DFT results

Calculations on Zr<sub>5</sub>Mo in C2/m with r²SCAN yield a unit cell volume of 261.9 Å³ and a number of atoms in the cell of 12.

With PET-OMat-S (machine-learned potential), we obtain for CaCo2As2 in I4/mmm a unit cell volume (10 atoms) of 165.1 Å³.

Calculations on Sr<sub>2</sub>NiF<sub>6</sub> in P4<sub>2</sub>/mnm with r²SCAN+U yield a unit cell volume of 292.1 Å³ and a number of atoms in the cell of 18.

With r²SCAN+rVV10, we obtain for Cs<sub>2</sub>CeAs<sub>2</sub>O<sub>6</sub> in C2/m a unit cell volume (Z = 2) of 453.9 Å³.

Calculations on InYSe<sub>2</sub> in C2/c with GGA-PBEsol (remark: doubtful: it relaxed to a cell whose proportions differ from the given one's by over 8%) yield a unit cell volume of 391.5 Å³, a number of atoms in the cell of 16 and a volume per atom of 24.47 Å³.

Calculations on ZnSnO2 in C2/m with r²SCAN yield a unit cell volume of 488.6 Å³, a number of formula units Z of 8 and a volume per atom of 15.27 Å³.

Calculations on Mn3FeN in Pm-3m with r²SCAN yield a unit cell volume (5 atoms) of 59.95 Å³ and a volume per atom of 11.99 Å³.

With GGA-PBEsol, we obtain for Ga3N2P in P3m1 a unit cell volume (12 atoms) of 167.8 Å³ and a volume per atom of 13.98 Å³.

Calculations on Sr2Pb2CePrCu3O10 in Cm with r²SCAN+U yield a unit cell volume (Z = 2) of 555.6 Å³.

Calculations on W<sub>3</sub>Mo in Fm-3m with GGA-PBEsol yield a unit cell volume of 249.6 Å³ and a number of formula units Z of 4.

Calculations on Ta<sub>2</sub>Nb<sub>2</sub>AsN<sub>3</sub> in Pmm2 with GGA-PBEsol yield a unit cell volume (8 atoms) of 97.54 Å³ and a volume per atom of 12.19 Å³.

Calculations on YNiTe4 in P4/nmm with r²SCAN+rVV10 yield a unit cell volume of 340.1 Å³, a number of atoms in the cell of 12 and a volume per atom of 28.34 Å³.

Calculations on NaCuAlF<sub>6</sub> in P-31c with r²SCAN yield a unit cell volume of 215.5 Å³, a number of atoms in the cell of 18 and a volume per atom of 11.97 Å³.

Calculations on BaIn2 in P63/mmc with r²SCAN yield a unit cell volume of 199.0 Å³ and a number of formula units Z of 2.

Calculations on Nb<sub>8</sub>Au in I4/mmm with GGA-PBEsol yield a unit cell volume (Z = 2) of 314.3 Å³.

Calculations on Na<sub>8</sub>Mg<sub>9</sub>Al<sub>6</sub>SiP<sub>16</sub> in P1 with r²SCAN yield a unit cell volume of 832.4 Å³ and a number of formula units Z of 1.